DFT results

SrZn2Si2 (Imm2) by GGA-PBE -> cell volume (10 atoms) 195.8 Å³, volume per atom 19.58 Å³
BaCoTe2O8 (C2/m) by HSE -> volume of the conventional unit cell (Z = 2) 404.0 Å³, volume per atom 16.83 Å³
CeCl2F6 (Imm2) by r2SCAN+rVV10 -> unit cell volume (18 atoms) 292.5 Å³, volume per atom 16.25 Å³
Sr₂AuAs (Fm3̄m, #225) by r2SCAN+rVV10 -> cell volume (16 atoms) 432.3 Å³
CdAlSbSe (R3m) by GGA-PBEsol -> volume of the conventional unit cell (hexagonal axes) 342.0 Å³, number of atoms in the cell 12
Ta₅NbC₆ (C2/m, #12) by SevenNet-0 (machine-learned potential) -> unit cell volume (Z = 2) 271.1 Å³
NaPt₂AlO₆ (C2, #5) by r2SCAN+rVV10 -> volume of the conventional unit cell 253.0 Å³, number of atoms in the cell 20
Sc2HfS4 (Cmmm) by r²SCAN -> unit cell volume (14 atoms) 276.2 Å³
MgCaAl₄O₈ (F4̄3m, #216) by MACE-MPA-0 (machine-learned potential) -> volume of the unit cell 582.6 Å³, number of atoms in the cell 56, volume per atom 10.40 Å³
TbRhSn (P-62m) by r²SCAN -> conventional cell volume (Z = 3) 189.1 Å³, volume per atom 21.01 Å³
NaI₂O₄F₃ (C2/m, #12) by HSE -> unit-cell volume (Z = 2) 328.8 Å³
C₄H₈N₁₀O₈ (P1̄, #2) by HSE06+D3(BJ) -> cell volume 294.7 Å³, number of atoms in the cell 30, volume per atom 9.825 Å³
CrTiCN (Cm, #8) by GGA-PBEsol -> conventional cell volume (8 atoms) 71.78 Å³
PtGaAl (F4̄3m, #216) by r²SCAN -> cell volume 206.6 Å³, number of atoms in the cell 12
SnNi3Au3In3 (P3m1) by r²SCAN -> unit-cell volume 191.3 Å³, number of atoms in the cell 10
Sc₂Co₃Ga (R3̄m, #166) by HSE -> volume of the unit cell (hexagonal axes) 249.4 Å³, number of formula units Z 3
KMgP (P4/nmm) by r²SCAN -> cell volume 149.2 Å³, number of atoms in the cell 6
Gd3YV4O16 (C222) by r2SCAN+U -> unit cell volume (Z = 2) 655.2 Å³
HgZn₅Te₆ (P3m1, #156) by GGA-PBEsol -> volume of the unit cell (12 atoms) 347.5 Å³, volume per atom 28.96 Å³
Sr₃Ag₄Sn₂ (C2/m, #12) by r²SCAN -> cell volume V 495.2 Å³, number of formula units Z 2, volume per atom 27.51 Å³
Ti₃GeO₈ (P3m1, #156) by GGA-PBEsol -> unit cell volume (Z = 1) 280.8 Å³
Ba₂Fe₂OSe₂Cl₂ (I4/mmm, #139) by CHGNet 0.3.0 (machine-learned potential) -> cell volume (Z = 2) 413.0 Å³
Mo₂TiSi₃ (Amm2, #38) by r2SCAN+SOC -> cell volume (12 atoms) 170.3 Å³
NaLiMg₂Pd₂H₆ (P3̄m1, #164) by PBE+SOC -> unit cell volume 140.6 Å³, number of formula units Z 1